Calculated properties

BaCu (Cmcm) / r2SCAN+rVV10 / density: 5.13 g/cm³ / energy above competing phases: 51 meV/atom / cohesive energy: 3.14 eV/atom / states at Fermi level: 0.65 per eV per atom
largely disordered Zn₃W on a-ZrO₂, with 2 O/nm² at the interface / r2SCAN with HSE06 band edges (remark: a learned potential made the glass; doubtful) / hole barrier: 3.921 eV
MgPb2SSe2 (P-3m1) / TM / mean electron effective mass: 0.26 electron masses
NiTi3S6 (P-31c) / r2SCAN / computed band gap: 0.00 eV [measured: Ni0.3333TiS2 (alloy): band gap = 0 eV (a metal, no gap)]
Sr₆Te₅ (strontium telluride) (#12) / r2SCAN+rVV10 / elastic constant (C11): 56.5 GPa / elastic constant (C12): 15.8 GPa / elastic constant (C13): 21.1 GPa / elastic constant (C22): 55.7 GPa / elastic constant (C23): 20.8 GPa / elastic constant (C33): 50.7 GPa
beta-NdIr₂Si₂ / r2SCAN / resistivity times mean free path along worst axis: 34.0 ×10⁻¹⁶ Ω m²
a-Co₅₈W₉Ta₅B₂₈ (at.%) / r2SCAN (remark: a learned potential made the glass) / density: 10.4 g/cm³
Mo2RuAl (Immm) / MS2 / volume: 14.5 Å³ per atom